DFT results

Dy3GaO6 in No. 36 by r²SCAN0 => ΔHf -3.53 eV atom⁻¹
YAgMgTe3 in No. 11 by r²SCAN+rVV10 => ΔHf -1.02 eV atom⁻¹
La6RuIr2Pd in No. 146 by DFT (r2SCAN) => ⟨q_Bader⟩(La) 1.18 e, ⟨q_Bader⟩(Ru) -1.74 e, ⟨q_Bader⟩(Ir) -1.94 e, ⟨q_Bader⟩(Pd) -1.46 e
Mg5CoO6 in C2/m by r²SCAN+U => valence-band hole effective mass at an angle of 8° to the reciprocal axis c* 4.4 m_0, mh* (∥ b) 5.6 m_0, valence-band hole effective mass at an angle of 8° to a 12 m_0
alpha-plumbic oxide in No. 60, +1% uniaxial strain along [100], other dimensions held by hybrid DFT (HSE06) => calculated bandgap 0.30 eV; vs measured: unstrained PbO2 (β, P42/mnm): optical gap 1.7 eV
HfC in contact with InP(001) by r²SCAN with HSE06 band edges (remark: this method failed a lab check: a barrier's change between two contacts on one III–V crystal; this method failed a lab check: a barrier's change between two nitrides or other such compounds on Si or Ge) => n-type Schottky barrier height 0.166 eV, p-type Schottky barrier height 1.17 eV
CaSc5Se6 in C2/m by DFT (r2SCAN) => calcium electric field gradient (Vzz) -0.20 ×10²¹ V/m², Ca-site field-gradient asymmetry parameter 0.06, unsigned quadrupole coupling constant (QCC) of Ca 0.198 MHz, highest nuclear quadrupole resonance frequency of calcium 0.043 MHz
cubic InAs(100)/tetragonal CdZnTe2(001) [zincblende (100)] stack, coincidence cell 4 by r²SCAN+rVV10 => shortest interfacial contact distance 2.44 Å
LaAu2Sn2 in No. 129 by DFT (r2SCAN) => calculated electronic band gap Eg with SOC included 0.00 eV
Mn5Co24 in No. 217 by DFT (r2SCAN) (remark: metallic, and in good metals electrons carry most of the heat) => ratio of bulk modulus to shear modulus 2.78, longitudinal sound velocity 5.78 km s⁻¹, transverse wave speed cT 2.85 km s⁻¹, average speed of sound 3.20 km s⁻¹, ΘD 424 K, amorphous limit of the lattice thermal conductivity 1.3 W m⁻¹ K⁻¹
NH4B6PO10(OH)4·H2O in P-1 by r²SCAN+rVV10 => me* (25° from [100]) 0.53 m_0, electron effective mass at 18° from the c axis 0.63 m_0, me* at 24° from [1−10] 0.67 m_0
HfNbB4 in P6/mmm by DFT (r2SCAN) => total DOS at the Fermi energy calculated with SOC 0.22 per eV per atom, E_coh (SOC) 7.10 eV atom⁻¹
PZT 25/75 in No. 107, O vacancy, site 4b at 0 0.5 0.07 by r²SCAN with HSE06 band edges => transition level (+2/0) above Ev 2.77 eV, transition level (+2/0) below Ec 0.56 eV
MoPt5 in No. 189, neutral Pt vacancy (next to 3 Mo and 9 Pt), 36-atom cell by MGGAC => density of states N(E) averaged over approximately EF ± 0.4 eV 0.964 states/eV per atom
lead zirconate titanate 50/50 in No. 107, V_Pb migration, ion charge: 2, path: the easiest by r²SCAN on a learned potential's paths => E_mig 2.62 eV
ZnTi(BO3)2 in P21/c, Zn vacancy by hybrid DFT (HSE06) => double donor level (+2/+1) above Ev 0.77 eV, double donor level (+2/+1) below Ec 3.61 eV